Computed values

[r2SCAN] Sr₆Pd₃Zn in P2₁/m, monoclinic: E_hull = 68 meV per atom, cohesive energy (E_coh) = 2.85 eV per atom, N(E_F) = 0.51 per eV per atom, unrenormalized Sommerfeld coefficient γ_0 = 12.0 mJ/(mol K²), density = 4.35 g/cm³
[r²SCAN+rVV10] Ba₂AlBi₂ in Ibam, orthorhombic: E_hull = 117 meV per atom, cohesive energy (E_coh) = 3.46 eV per atom, N(E_F) = 0.52 per eV per atom, unrenormalized Sommerfeld coefficient γ_0 = 6.10 mJ/(mol K²), density = 6.27 g/cm³, formation enthalpy with spin-orbit coupling = -0.782 eV per atom
[r²SCAN+U] cobalt hydroxychloride (Co2(OH)3Cl) in C2/m, monoclinic: S_vib(50 K) = 10.8 J/(mol K), S_vib(100 K) = 39.6 J/(mol K), S_vib(200 K) = 101.7 J/(mol K), S_vib(298 K) = 153.9 J/(mol K), S_vib(600 K) = 270.0 J/(mol K), S_vib(1000 K) = 366.3 J/(mol K)
[r²SCAN, harmonic] Sr2SnSe4 in Ama2: ratio of the frequencies just above and just below the lowest phonon gap in r2SCAN (1 for a gapless spectrum) = 1.11, r2SCAN zero-point vibrational energy = 22.3 meV per atom, harmonic vibrational entropy at 298 K from r2SCAN = 301.7 J/(mol K)
[PBEsol+DMFT] LaCo₂Al in R3̄m, rhombohedral, at the lattice parameters of LaPd₂Al: electronic specific-heat coefficient γ = 30.940 mJ/(mol K²)
[r2SCAN] Sc₅Ni₆Al in Immm, orthorhombic: E_hull = 45 meV per atom, cohesive energy (E_coh) = 4.79 eV per atom, N(E_F) = 0.60 per eV per atom, unrenormalized Sommerfeld coefficient γ_0 = 17.0 mJ/(mol K²), density = 5.60 g/cm³
[PBEsol+DMFT] Fe₂PdAl₂B₂ in Cmmm, orthorhombic: electronic specific-heat coefficient γ = 43.379 mJ/(mol K²)
[PET-OMAD-S (machine-learned potential)] LuInB2O6 in R-3: average linear thermal expansion coefficient at 300 K = 3.900 ppm/K, heat-capacity-weighted average of the mode Grüneisen parameters at 300 K = 0.608, heat capacity C_p at 300 K = 167.9 J/(mol K), absolute entropy at 298.15 K = 181.6 J/(mol K)
[r2SCAN] YZrFe₈B₂ in P6/mmm, hexagonal: E_hull = 104 meV per atom, cohesive energy (E_coh) = 5.13 eV per atom, N(E_F) = 0.52 per eV per atom, unrenormalized Sommerfeld coefficient γ_0 = 14.6 mJ/(mol K²), density = 7.06 g/cm³
[r²SCAN+rVV10] amorphous 48.2BaO–20.5B₂O₃–31.3SiO₂ (mol%) (remark: a learned potential made the glass): S_vib at T = 300 K = 2.48 k_B per atom, energy of zero-point motion = 90.3 meV per atom
[PBEsol+DMFT] ScZrTi₂P₂ in I4mm, tetragonal, (100) surface plane, 5.5 Å thick film: electronic specific-heat coefficient γ = 33.702 mJ/(mol K²)
[r2SCAN] La₃FeGa₃Ge₂ in P6̄2m, hexagonal: E_hull = 141 meV per atom, cohesive energy (E_coh) = 4.27 eV per atom, N(E_F) = 0.24 per eV per atom, unrenormalized Sommerfeld coefficient γ_0 = 5.04 mJ/(mol K²), density = 6.80 g/cm³
[PBEsol] GeSi₅ in Imm2, orthorhombic: wavenumber of the lowest-lying optical phonon at the Brillouin zone centre (negative if imaginary) = 113.1 cm-1, average linear thermal expansion coefficient at 300 K = 2.861 ppm/K, heat-capacity-weighted average of the mode Grüneisen parameters at 300 K = 0.462, heat capacity C_p at 300 K = 123.12 J/(mol K), absolute entropy at 298.15 K = 129.78 J/(mol K)
[r2SCAN] FeRh14Zn in Amm2: E_hull = 58 meV per atom, cohesive energy (E_coh) = 5.19 eV per atom, N(E_F) = 1.18 per eV per atom, unrenormalized Sommerfeld coefficient γ_0 = 44.3 mJ/(mol K²), density = 11.88 g/cm³
[r2SCAN] Ti₂Ag₅ in I4/mmm, tetragonal: E_hull = 4 meV per atom, cohesive energy (E_coh) = 3.41 eV per atom, N(E_F) = 0.31 per eV per atom, unrenormalized Sommerfeld coefficient γ_0 = 5.04 mJ/(mol K²), density = 8.77 g/cm³
[r²SCAN+rVV10] LaTh₃As₄ in Cmmm, orthorhombic: E_hull = 3 meV per atom, cohesive energy (E_coh) = 6.11 eV per atom, N(E_F) = 0.51 per eV per atom, unrenormalized Sommerfeld coefficient γ_0 = 9.68 mJ/(mol K²), density = 8.59 g/cm³, formation enthalpy with spin-orbit coupling = -1.672 eV per atom